According to r2SCAN meta-GGA, Sc₃Ru₂Ge in P4/mmm has a Vzz(Ru) of 2.84 ×10²¹ V/m², a quadrupole asymmetry parameter for ruthenium of 0.00, a Ru quadrupolar coupling constant CQ (absolute value) of 31.5 MHz, a highest Ru NQR frequency of 9.46 MHz, a Vzz(Ge) of -2.40 ×10²¹ V/m² and a quadrupole asymmetry parameter for germanium of 0.00.
According to r2SCAN meta-GGA, Co₅Si in C2/m has a bulk modulus K of 214 GPa.
At the r2SCAN meta-GGA level, PdZnIn in I4/mmm shows a Vzz(Pd) of 0.53 ×10²¹ V/m², a quadrupole asymmetry parameter for palladium of 0.00, a Pd quadrupolar coupling constant CQ (absolute value) of 8.42 MHz, a highest Pd NQR frequency of 2.52 MHz, a Vzz(Zn) of -0.77 ×10²¹ V/m² and a quadrupole asymmetry parameter for zinc of 0.00.
According to HSE06 hybrid DFT, the Sr-Sc pair (Sr_Hf–Sc_Hf) in ordered Hf₀.₅Zr₀.₅O₂ in Pc (chemically ordered alloy) has a binding energy Eb (Fermi energy at mid-gap, positive if bound) of -0.26 eV, a binding energy Eb (Fermi energy at the conduction band edge, positive if bound) of -0.26 eV and a binding energy Eb (neutral pair from neutral constituents, positive if bound) of 0.71 eV.